{"compound": "Y2IrNiB2N2", "space_group": "P-4m2, #115", "method": "PBEsol+DMFT", "electronic heat capacity coefficient [mJ/(mol K²)]": 6.480}
{"compound": "TaCo2Al", "space_group": "Fm-3m, #225", "system": "-1.5% strain applied along the [110] axis", "method": "PBEsol+DMFT", "electronic heat capacity coefficient [mJ/(mol K²)]": 20.028}